According to r²SCAN, Re3OsN [#187] has a magnetic moment of 0.00 μB per formula unit.
According to r²SCAN, La2Pd3Si5 [Ibam] has a total magnetic moment of 0.00 μB per formula unit.